Computed values

Compound & Symmetry & Functional & Result & experimental value \\
\hline
Rb$_{2}$AcScS$_{4}$ & #10 & r2SCAN+rVV10 shifted to the HSE06 gap & refractive index at long wavelengths 2.17; electronic permittivity 4.70; refractive index at 589 nm 2.29; birefringence at long wavelengths 0.116; birefringence at 589 nm 0.157; Abbe number 12 & - \\
CsNaPdAs$_{2}$ & #63 & r2SCAN+rVV10 shifted to the HSE06 gap & refractive index at long wavelengths 3.18; electronic permittivity 10.1; refractive index at 589 nm 3.48; birefringence at long wavelengths 0.522; birefringence at 589 nm 0.248; onset of direct absorption at 1 per μm 1.45 eV & - \\
CdBe$_{4}$Te$_{5}$ & #119 & r2SCAN+rVV10 shifted to the HSE06 gap & refractive index at long wavelengths 2.64; electronic permittivity 7.00; refractive index at 589 nm 2.83; birefringence at long wavelengths 0.049; birefringence at 589 nm 0.053; onset of direct absorption at 1 per μm 3.23 eV & - \\
Cs$_{2}$BaCu$_{2}$F$_{7}$ & #139 & r2SCAN shifted to the HSE06 gap & refractive index at long wavelengths 2.49; electronic permittivity 6.19; refractive index at 589 nm 1.36; birefringence at long wavelengths 1.635; birefringence at 589 nm 0.451; onset of direct absorption at 1 per μm 0.66 eV & - \\
HgPaCl$_{4}$ & #74 & r2SCAN+rVV10 shifted to the HSE06 gap & refractive index at long wavelengths 1.85; electronic permittivity 3.42; refractive index at 589 nm 1.91; birefringence at long wavelengths 0.051; birefringence at 589 nm 0.063; onset of direct absorption at 1 per μm 2.85 eV & - \\
RbSrAs & P4/nmm & r2SCAN+rVV10 shifted to the HSE06 gap & refractive index at long wavelengths 2.37; electronic permittivity 5.63; refractive index at 589 nm 2.88; birefringence at long wavelengths 0.034; birefringence at 589 nm 0.098; onset of direct absorption at 1 per μm 2.11 eV & - \\
Bi$_{4}$CdS$_{7}$ & #8 & r2SCAN+rVV10 shifted to the HSE06 gap & refractive index at long wavelengths 3.36; electronic permittivity 11.3; refractive index at 589 nm 4.18; birefringence at long wavelengths 0.336; birefringence at 589 nm 0.717; onset of direct absorption at 1 per μm 2.00 eV & - \\
PbF2 & Fm-3m & r2SCAN shifted to the HSE06 gap & refractive index at long wavelengths 1.80; electronic permittivity 3.25; refractive index at 589 nm 1.84; Abbe number 35; onset of direct absorption at 1 per μm 5.86 eV; calculated onset above band gap 0.13 eV & refractive index 1.7415 (cubic, single crystal, at 1000 nm), electronic permittivity 2.9 (fluorite, approximate value) \\
MgZn$_{2}$Se$_{3}$ & #9 & r2SCAN shifted to the HSE06 gap & refractive index at long wavelengths 2.33; electronic permittivity 5.42; refractive index at 589 nm 2.46; birefringence at long wavelengths 0.006; birefringence at 589 nm 0.010; Abbe number 12 & - \\
Ca$_{2}$Pd$_{3}$O$_{8}$ & #12 & r2SCAN shifted to the HSE06 gap & refractive index at long wavelengths 2.41; electronic permittivity 5.81; refractive index at 589 nm 2.56; birefringence at long wavelengths 0.224; birefringence at 589 nm 0.254; Abbe number 11 & - \\
CsLiP$_{2}$O$_{6}$ & #43 & r2SCAN shifted to the HSE06 gap & refractive index at long wavelengths 1.55; electronic permittivity 2.41; refractive index at 589 nm 1.56; birefringence at long wavelengths 0.010; birefringence at 589 nm 0.010; Abbe number 80 & - \\
Ba$_{2}$Ti$_{3}$Nb$_{4}$O$_{18}$ & #14 & r2SCAN shifted to the HSE06 gap & refractive index at long wavelengths 2.19; electronic permittivity 4.79; refractive index at 589 nm 2.26; birefringence at long wavelengths 0.043; birefringence at 589 nm 0.046; Abbe number 25 & - \\
Rb2PbSnCl6 & P21/c & r2SCAN shifted to the HSE06 gap with spin–orbit coupling & refractive index at long wavelengths 1.99; electronic permittivity 3.96; refractive index at 589 nm 2.19; birefringence at long wavelengths 0.029; birefringence at 589 nm 0.029; onset of direct absorption at 1 per μm 2.17 eV & - \\
NaPuCl$_{5}$ & #15 & r2SCAN+rVV10 shifted to the HSE06 gap & refractive index at long wavelengths 1.87; electronic permittivity 3.51; refractive index at 589 nm 1.97; birefringence at long wavelengths 0.066; birefringence at 589 nm 0.099; onset of direct absorption at 1 per μm 2.73 eV & - \\
hexagonal antiperovskite Ba$_{3}$BiN & - & r2SCAN+rVV10 shifted to the HSE06 gap & refractive index at long wavelengths 3.04; electronic permittivity 9.21; refractive index at 589 nm 3.82; birefringence at long wavelengths 0.094; birefringence at 589 nm 0.061; onset of direct absorption at 1 per μm 1.60 eV & - \\
Sc(SeO$_{3}$)(OH) & #2 & r2SCAN shifted to the HSE06 gap & refractive index at long wavelengths 1.82; electronic permittivity 3.31; refractive index at 589 nm 1.85; birefringence at long wavelengths 0.081; birefringence at 589 nm 0.087; Abbe number 39 & - \\
Na$_{2}$MgFeF$_{7}$ & #74 & r2SCAN+U shifted to the HSE06 gap & refractive index at long wavelengths 1.42; electronic permittivity 2.00; refractive index at 589 nm 1.43; birefringence at long wavelengths 0.011; birefringence at 589 nm 0.011; Abbe number 56 & - \\
Gd$_{2}$Cu$_{2}$O$_{2}$SeS & #99 & r2SCAN shifted to the HSE06 gap & refractive index at long wavelengths 2.58; electronic permittivity 6.66; refractive index at 589 nm 2.76; birefringence at long wavelengths 0.095; birefringence at 589 nm 0.139; onset of direct absorption at 1 per μm 2.66 eV & - \\
MnH2Cl6 & C2/c & r2SCAN+U+rVV10 shifted to the HSE06 gap & refractive index at long wavelengths 2.05; electronic permittivity 4.20; refractive index at 589 nm 2.46; birefringence at long wavelengths 0.202; birefringence at 589 nm 0.435; onset of direct absorption at 1 per μm 1.92 eV & - \\
Li$_{2}$PbGeO$_{4}$ & #31 & r2SCAN shifted to the HSE06 gap & refractive index at long wavelengths 1.98; electronic permittivity 3.92; refractive index at 589 nm 2.04; birefringence at long wavelengths 0.016; birefringence at 589 nm 0.018; Abbe number 23 & - \\
KLaPo$_{2}$ & #166 & r2SCAN shifted to the HSE06 gap with spin–orbit coupling & refractive index at long wavelengths 2.66; electronic permittivity 7.08; refractive index at 589 nm 3.62; birefringence at long wavelengths 0.228; birefringence at 589 nm 0.788; onset of direct absorption at 1 per μm 2.00 eV & - \\
CsHB$_{2}$P$_{2}$O$_{9}$ & #14 & r2SCAN shifted to the HSE06 gap & refractive index at long wavelengths 1.56; electronic permittivity 2.44; refractive index at 589 nm 1.57; birefringence at long wavelengths 0.019; birefringence at 589 nm 0.020; Abbe number 93 & - \\
LiScNiSn & #216 & r2SCAN shifted to the HSE06 gap & refractive index at long wavelengths 4.44; electronic permittivity 19.7; refractive index at 589 nm 4.87; onset of direct absorption at 1 per μm 1.13 eV; calculated onset above band gap 0.52 eV; onset of direct absorption at 10 per μm 1.17 eV & - \\
Li$_{2}$CaMnI$_{6}$ & #146 & r2SCAN+U+rVV10 shifted to the HSE06 gap & refractive index at long wavelengths 2.04; electronic permittivity 4.15; refractive index at 589 nm 2.11; birefringence at long wavelengths 0.005; birefringence at 589 nm 0.008; Abbe number 22 & - \\